[r2SCAN shifted to the HSE06 gap] iron germanium sulfide (Fe₂GeS₄) [#62]: computed offset of the absorption onset above the band gap = 0.12 eV, photon energy hν at the 10 per micron onset of direct absorption = 2.62 eV, absorption coefficient at 589 nm from direct transitions = 0.10 per μm, maximum theoretical PV efficiency for a 0.5-micrometer-thick absorber (direct absorption only) = 17.8 %
[r2SCAN shifted to the HSE06 gap] Sr₇SnN₆ [#60]: computed offset of the absorption onset above the band gap = 0.30 eV, photon energy hν at the 10 per micron onset of direct absorption = 3.19 eV, absorption coefficient at 589 nm from direct transitions = 0.55 per μm, maximum theoretical PV efficiency for a 0.5-micrometer-thick absorber (direct absorption only) = 17.1 %
[r2SCAN shifted to the HSE06 gap] SrReO₃ [#12]: computed offset of the absorption onset above the band gap = 0.44 eV, photon energy hν at the 10 per micron onset of direct absorption = 2.66 eV, absorption coefficient at 589 nm from direct transitions = 0.12 per μm, maximum theoretical PV efficiency for a 0.5-micrometer-thick absorber (direct absorption only) = 14.5 %
[r2SCAN+U shifted to the HSE06 gap] Na3UI2Cl6 [C2/m]: computed offset of the absorption onset above the band gap = 0.05 eV, photon energy hν at the 10 per micron onset of direct absorption = 1.76 eV, absorption coefficient at 589 nm from direct transitions = 6.6 per μm, maximum theoretical PV efficiency for a 0.5-micrometer-thick absorber (direct absorption only) = 26.4 %